DFT results

Task: estimate the DFT-r2SCAN result for the Zr 3d core level of zirconium disulfide (space group No. 186) (reference: zirconium, in space group 194).
Answer: core-level-to-VBM binding energy difference 180.32 eV, core-level shift (CLS) 1.52 eV, core-level shift in the initial-state approximation 0.42 eV and final-state part of the XPS binding energy shift 1.10 eV

Q: What does r2SCAN+U give for the O 1s core level of orthorhombic perovskite CaVO3?
A: The core-level-to-VBM binding energy difference is 528.79 eV.

Q: What does DFT-r2SCAN give for the V 2p core level of V2Se9 (space group C2/c) (reference: vanadium, in space group 229)?
A: The core-level-to-VBM binding energy difference is 512.84 eV, the core-level shift (CLS) is 0.74 eV, the core-level shift in the initial-state approximation is 0.32 eV and the final-state part of the XPS binding energy shift is 0.42 eV.

Task: estimate the DFT-HSE06 result for the In 3d5/2 core level of indium antimonide.
Answer: core-level-to-VBM binding energy difference 441.51 eV

Q: What does DFT-HSE06 give for the O 1s core level of BaCuP2O7 (space group P-1)?
A: The core-level-to-VBM binding energy difference is 527.91 eV.